Computed values

Within PET-OMat-S (machine-learned potential), Cd2HgBeS4 (space group Pmm2) is found to have a unit-cell volume of 182.6 Å³ and a number of formula units Z of 1.

AlB₃N₄ (space group Imm2, No. 44) was studied in PBE+D3(BJ), where its volume of the conventional unit cell equals 165.0 Å³, its number of formula units Z equals 2 and its volume per atom equals 10.31 Å³.

Within DFT (PBE), YNaRb₂H₆ (space group Fm3̄m, No. 225) is found to have a unit cell volume of 754.4 Å³ and a number of formula units Z of 4.

Within DFT (PBE), TaNb (space group Pm3̄m, No. 221) is found to have a cell volume V of 36.53 Å³, a number of formula units Z of 1 and a volume per atom of 18.26 Å³.

Within r2SCAN meta-GGA, MgCdO2 (space group I-42d) is found to have a conventional cell volume of 221.4 Å³ and a number of atoms in the cell of 16.

HfN (space group Immm, No. 71) was studied in PET-OMAD-S (machine-learned potential), where its unit-cell volume (Z = 2) equals 45.47 Å³ and its volume per atom equals 11.37 Å³.

Ti₆Pd₂Cu₂La₂Sr₁₃O₃₅ (space group Cm, No. 8) was studied in r2SCAN meta-GGA, where its unit cell volume (120 atoms) equals 1543 Å³.

Ir₄W₄B (space group C2/m, No. 12) was studied in DFT (PBE), where its unit-cell volume (18 atoms) equals 257.9 Å³.

CaCu5-type LaCo5 (space group P6/mmm) was studied in RPBE, where its unit cell volume (6 atoms) equals 89.29 Å³ and its volume per atom equals 14.88 Å³.

TaNb₂AsBi₂ (space group Imm2, No. 44) was studied in PET-OMAD-S (machine-learned potential), where its volume of the conventional unit cell (24 atoms) equals 497.4 Å³.

Ta2GaC (space group R3m) was studied in DFT (PBEsol), where its cell volume V (hexagonal axes, Z = 3) equals 167.4 Å³.

WHfO₅ (space group I4mm, No. 107) was studied in PW91, where its unit cell volume (14 atoms) equals 272.7 Å³ and its volume per atom equals 19.48 Å³.

simple cubic Sb was studied in PBEsol+D3(BJ), where its volume of the unit cell (1 atom) equals 27.39 Å³.

Within DFT (PBEsol), Y₅La₃O₁₂ (space group Pm, No. 6) is found to have a conventional cell volume of 272.9 Å³ and a number of atoms in the cell of 20.

Within r2SCAN meta-GGA, Co₄NiTa (space group F4̄3m, No. 216) is found to have a cell volume (24 atoms) of 285.8 Å³.

NaTlF4 (space group P63mc) was studied in r²SCAN+rVV10, where its volume of the conventional unit cell (Z = 2) equals 159.8 Å³ and its volume per atom equals 13.32 Å³.

Cu₂ScNaP₂ (space group P3̄m1, No. 164) was studied in r2SCAN meta-GGA, where its unit cell volume (Z = 1) equals 101.1 Å³.

Al₂CuAsSe₂ (space group F222, No. 22) was studied in PET-OMat-S (machine-learned potential), where its cell volume equals 542.8 Å³ and its number of atoms in the cell equals 24.

Within MS-PBEl, MgAs2O6 (space group P-31m) is found to have a cell volume V of 93.16 Å³ and a number of atoms in the cell of 9.

Within r²SCAN+rVV10, BiYO₂Br₂ (space group P4mm, No. 99) is found to have a unit cell volume of 122.5 Å³, a number of atoms in the cell of 6 and a volume per atom of 20.42 Å³.

Ga₅Pd₁₃ (space group C2/m, No. 12) was studied in r2SCAN meta-GGA, where its conventional cell volume equals 527.4 Å³ and its number of atoms in the cell equals 36.

InAuPt₂ (space group P4/mmm, No. 123) was studied in SCAN+rVV10, where its cell volume V equals 64.79 Å³ and its number of formula units Z equals 1.

Si₂CGe (space group Pmn2₁, No. 31) was studied in DFT (PBE), where its conventional cell volume (8 atoms) equals 121.7 Å³.

InHgSeCl (space group P3m1, No. 156) was studied in r²SCAN+rVV10, where its cell volume equals 126.2 Å³ and its number of atoms in the cell equals 4.

CrSc₂YO₆ (space group Cmc2₁, No. 36) was studied in PBE+U, where its cell volume V equals 479.6 Å³ and its number of formula units Z equals 4.

Mg₁₀LaBa₃Si₆ (space group I4mm, No. 107) was studied in MACE-MPA-0 (machine-learned potential), where its unit cell volume (Z = 2) equals 994.0 Å³ and its volume per atom equals 24.85 Å³.

Within HSE06 hybrid DFT, CaO₂ (space group Cmcm, No. 63) is found to have a unit-cell volume (Z = 4) of 170.8 Å³ and a volume per atom of 14.24 Å³.

Within MACE-MPA-0 (machine-learned potential), Ni₈Gd₂SiGe (space group Immm, No. 71) is found to have a volume of the conventional unit cell (24 atoms) of 337.2 Å³ and a volume per atom of 14.05 Å³.

Within DFT (PBEsol), Ta₂Sr₂O₇ (space group Cmc2₁, No. 36) is found to have a cell volume V of 613.2 Å³, a number of formula units Z of 4 and a volume per atom of 13.94 Å³.

Within r2SCAN meta-GGA, Ir₂PtO₆ (space group P2₁/c, No. 14) is found to have a volume of the conventional unit cell (Z = 2) of 192.4 Å³.

Pb2Sn2Te3S (space group P4/mmm) was studied in MS1, where its volume of the conventional unit cell equals 250.4 Å³ and its number of formula units Z equals 1.

Within DFT (PBE), Ti₂CaPbO₆ (space group I4̄2m, No. 121) is found to have a unit cell volume of 242.0 Å³ and a number of atoms in the cell of 20.